r2SCAN+rVV10 gives cubic Ba<sub>3</sub>SnO(110) deposited on monoclinic Lu<sub>2</sub>SiO<sub>5</sub>(20-1) (remark: this method failed a lab check: work of separation) a work of separation of 0.79 J/m².
r2SCAN meta-GGA gives hexagonal PdRh<sub>2</sub>Zn<sub>3</sub>Zr<sub>3</sub> [P-62m, No. 189] a resistivity times mean free path along worst axis of 21.2 ×10⁻¹⁶ Ω m².
r2SCAN meta-GGA gives orthorhombic AuY<sub>3</sub>Zn [Cmcm, No. 63] a theoretical band gap with spin-orbit coupling of 0.00 eV.
r2SCAN meta-GGA predicts that tetragonal GeNbSb [P4/nmm, No. 129] has a shear modulus of 92 GPa and a Young's modulus of 224 GPa.
r2SCAN meta-GGA predicts that triclinic BInO<sub>2</sub> [P1, No. 1] has an energy of formation of -1.9 eV/atom.
r2SCAN meta-GGA gives orthorhombic Al<sub>3</sub>Rh<sub>4</sub>Zn [Pmmm, No. 47] a field gradient Vzz (Zn) of 1.00 ×10²¹ V/m², a field gradient's asymmetry (Zn) of 0.62, a quadrupole coupling size (Zn) of 2.96 MHz and a highest NQR line (Zn) of 0.834 MHz.
HSE06 hybrid DFT predicts that Rb2UPu2S6 [C2/m] has a theoretical least direct gap of 2.40 eV.
r2SCAN meta-GGA gives the (10-12) surface of NiAs-type ScTe [P63/mmc] a surface energy of 0.7 J/m2.
r2SCAN meta-GGA gives rhombohedral Er<sub>3</sub>InK<sub>4</sub>O<sub>8</sub> [R-3m, No. 166] a distance to the next valence band of 0.00 eV.
r2SCAN+rVV10 with HSE06 band edges gives P63/mmc Ru(0001) on R-3c LaAlO3(0001) (remark: this method failed a lab check: a barrier's change between two metals on one substrate) an electron barrier of 1.65 eV and a hole barrier of 3.59 eV.
HSE06 hybrid DFT predicts that Al2Te2Se [Cmc21] has a theoretical least direct gap of 2.44 eV and a theoretical band gap with spin-orbit coupling of 2.33 eV.
HSE06 hybrid DFT gives InGa3P2Sb2 [P3m1] (+3% biaxial strain in the (0001) plane, other dimensions held) a theoretical band gap of 0.0 eV.
r2SCAN+rVV10 gives Tl2BaPaCl8 [Pmmm] a sizes of spin moments (with spin-orbit coupling, Pa) of 0.86 μB.
r2SCAN meta-GGA predicts that hexagonal BHf<sub>2</sub>In [P6<sub>3</sub>/mmc, No. 194] has a density of 10.55 g/cm³, an energy above competing phases of 60 meV/atom, a cohesive energy of 5.84 eV/atom and a states at Fermi level of 0.48 per eV per atom.
r2SCAN meta-GGA gives orthorhombic Fe<sub>3</sub>Ge [Pmmn, No. 59] a resistivity times mean free path along worst axis of 13.4 ×10⁻¹⁶ Ω m² and a spin polarisation of current of 76 %.
SOGGA gives a tetragonal BaCa<sub>4</sub>Sr<sub>8</sub>(100) slab [I4/m, No. 87] (7.4 Å thick film) a density of states within about 0.2 eV of the Fermi level of 1.387 states/eV per atom.
HSE06 hybrid DFT gives monoclinic HfO<sub>6</sub>PdSr<sub>2</sub> [P2<sub>1</sub>/c, No. 14] a theoretical least direct gap of 3.07 eV, a theoretical band gap with spin-orbit coupling of 3.03 eV and a theoretical least direct gap with spin-orbit coupling of 3.05 eV.
r2SCAN meta-GGA gives ceria (CeO2) [Fm-3m] an energy of formation of -3.7 eV/atom. In the lab, it shows a formation enthalpy of -1088.7 kJ/mol (298 K).
r2SCAN+rVV10 gives monoclinic C<sub>13</sub>H<sub>13</sub>NO<sub>2</sub> [P2<sub>1</sub>, No. 4] an energy above hull of 205 meV/atom, a cohesive energy of 5.00 eV/atom and a density of 1.36 g/cm³.
r2SCAN meta-GGA predicts that CaZn2(PO4)2 [P-1] (at 600 K) has a median free path (heat carriers) of 14 nm, a median speed (heat carriers) of 2.8 km/s and a median lifetime (heat carriers) of 3.6 ps.
r2SCAN meta-GGA predicts that La5Cu2Ga3Al15 [I4mm] has an electrons per atom (filled shells, Ga 4s) of 1.0, a band centre from the Fermi level (filled shells, Ga 4s) of -7.23 eV, an electrons per atom (filled shells, Ga 4p) of 2.3, a band centre from the Fermi level (filled shells, Ga 4p) of -3.35 eV, an electrons per atom (filled shells, Al 3p) of 2.1 and a band centre from the Fermi level (filled shells, Al 3p) of -3.39 eV.
r2SCAN meta-GGA gives the (101) surface of NiAuSn [Pnma] (no spin) a surface energy of 1.1 J/m2.
HSE06 hybrid DFT gives monoclinic CrF<sub>8</sub>K<sub>2</sub>Rb [P2/m, No. 10] a theoretical band gap of 3.4 eV.
MACE-MPA-0 (machine-learned potential) gives monoclinic O<sub>6</sub>PtY<sub>2</sub>Zn [C2/m, No. 12] a lowest optical phonon at the zone centre (negative if imaginary) of -62.93 cm⁻¹.